First-principles data

PW91 run on Ba2ZnCdO2Se2 (Pm) finished: hole eff. mass (directional harmonic avg.) = 0.531 m_e
PBE+D3 run on rock-salt BaS (Fm-3m), -0.5% biaxial strain in the (001) plane (remark: doubtful) finished: me* = 0.40 m_e
DFT (r2SCAN) run on U7Si2As (Aea2) (remark: the magnetic order is undecided) finished: net spin moment = 0.74 μB per atom
DFT (r2SCAN) run on NaMg2F5 (Cmmm) finished: net spin moment = 0.00 μB per atom
r²SCAN+rVV10 run on CsIrS2 (R-3m) finished: mean atomic volume = 22.0 Å³ per atom
r²SCAN+D4 run on GeAs (P6_3mc) finished: net spin moment = 0.00 μB per atom
PET-OMat-S (machine-learned potential) run on InGaNAs (R3m) finished: lowest ω_opt(Γ) (< 0 if imaginary) = 70.13 cm-1
DFT (r2SCAN) run on ScMg2 (Fd-3m) finished: D_calc = 2.22 g cm⁻³, atomization energy per atom = 2.48 eV/atom, electronic density of states at the Fermi level N(EF) = 1.034 per eV per atom
DFT (r2SCAN) run on LiTiPt2 (Fm-3m) finished: formation energy = -0.88 eV/atom
DFT (r2SCAN) run on Li2TaSbO6 (P-1) finished: net spin moment = 0.00 μB per atom
DFT (r2SCAN) run on WMn2FeB4 (Pm) finished: net spin moment = 0.95 μB per atom
DFT (PBE) run on BaCaGe (P6_3/mmc) finished: computed VBM–CBM gap = 0.00 eV
DFT (r2SCAN) run on Li2CoFeO4 (P2/m) finished: formation energy = -1.79 eV/atom
DFT (r2SCAN) run on LiPbSb (P4/nmm) finished: mean atomic volume = 25.9 Å³ per atom
DFT (PBEsol) run on rock-salt MgS, at a pressure of 5 GPa finished: hole eff. mass (directional harmonic avg.) = 0.486 m_e, shear modulus (VRH average) = 64.15 GPa, E_VRH = 158.3 GPa, second-order elastic constant C11 = 199.6 GPa, second-order elastic constant C12 = 48.75 GPa
DFT (r2SCAN) run on cubic Nb3Sn finished: computed VBM–CBM gap = 0.00 eV [experimental value: band gap = 0 eV (A15, a metal, no gap)]
DFT (LDA) run on ZrTiS6, sheet (remark: doubtful) finished: electron affinity χ = 5.44 eV
DFT (r2SCAN) run on Mo3B (P6_322) finished: net spin moment = 0.00 μB per atom
DFT (r2SCAN) run on Na2ZnTiO4 (Pc) finished: D_calc = 3.38 g cm⁻³, energy above the convex hull of competing phases = 15 meV atom⁻¹, atomization energy per atom = 4.85 eV/atom
r²SCAN+rVV10 run on Na5CaSnSb (R3m) finished: formation energy = -0.48 eV/atom
r²SCAN+D4 run on Mo2TeO8 (P-3m1) finished: mean atomic volume = 16.0 Å³ per atom
r²SCAN+rVV10 run on KFeI4 (P4/nbm) finished: D_calc = 4.02 g cm⁻³, energy above the convex hull of competing phases = 18 meV atom⁻¹, atomization energy per atom = 2.72 eV/atom
DFT (PBEsol) run on NbMo (Pm-3m) finished: λe-ph = 0.280, electron MFP at 300 K = 15.97 nm
DFT (r2SCAN) run on Mn2FeOF5 (P-42_1m) finished: net spin moment = 0.00 μB per atom
DFT (PBEsol) run on face-centered cubic Au finished: density of states N(E) averaged over approximately EF ± 0.2 eV = 0.285 states/eV per atom, average vF = 13.39 10⁵ m/s, shear modulus (VRH average) = 25.74 GPa, E_VRH = 73.58 GPa, second-order elastic constant C11 = 192.9 GPa, second-order elastic constant C12 = 164.3 GPa [experimental value: shear modulus = 27 GPa (polycrystal, pure, annealed), Young's modulus = 79 GPa (annealed), C11 = 192.3 GPa (single crystal, 300 K, adiabatic), C12 = 157 GPa (fcc)]
DFT (r2SCAN) run on CsGeICl2 (Cm) finished: D_calc = 3.52 g cm⁻³, energy above the convex hull of competing phases = 14 meV atom⁻¹, atomization energy per atom = 3.00 eV/atom
DFT (r2SCAN) run on Li4UZrN4 (P2/m) finished: highest magnetic moment on any atom = 1.43 μB, Js = 0.00 T, magnitude of the spin polarization at the Fermi level = 0.0 %, min(E_non-FM) − EFM = -3 meV per magnetic atom
DFT (PBE) run on NiAsSe (P213) finished: formation energy = -0.29 eV/atom
DFT (LDA) run on YScInN3 (Imm2) finished: me* = 0.38 m_e
vdW-DF2 run on AlBNP (R3m), under +3% shear between [1-100] and [0001] finished: computed minimum vertical band gap = 1.915 eV
DFT (r2SCAN) run on LuAu2 (I4/mmm) finished: mean atomic volume = 19.8 Å³ per atom
DFT (PBE) run on hcp Re, +2.4% biaxial strain parallel to (0001), zero out-of-plane strain (remark: without LO-TO splitting) finished: highest Γ-point phonon frequency = 93 cm-1